crystal; symmetry; system; functional; result
Ca₂N₂S; C2/c; [010] axis strained by +1.6%, remaining dimensions unchanged; DFT (LDA); N(E) within ~0.2 eV of EF 0.523 states/eV per atom
MnSnF₄; C2; -; DFT-HSE06; maximum magnitude of the atomic-sphere moment μ(Mn) 4.25 Bohr magnetons